| Formula | Space group | Theory | Nearest-neighbor distance averaged over S atoms [Å] |
|---|---|---|---|
| ordered WSnTe$_{0.5}$S$_{3.5}$ | P1, #1 | rVV10 | 2.422 |